{"formula": "Zn3TiZr4", "sg": "No. 123", "xc": "r²SCAN", "magnetic moment [μB per atom]": 0.00}
{"formula": "InTiZr2C", "sg": "No. 123", "xc": "r²SCAN", "magnetic moment [μB per atom]": 0.19}
{"formula": "ZnEu2Ge2OS6", "sg": "No. 113", "xc": "r²SCAN0", "magnetic moment [μB per atom]": 1.17}
{"formula": "GaZnAgTe3", "sg": "No. 8", "xc": "HSE", "magnetic moment [μB per atom]": 0.00}